First-principles data

La₄Te₇ [P4̄2m] | r²SCAN+rVV10 | cell volume 369.2 Å³ | number of formula units Z 1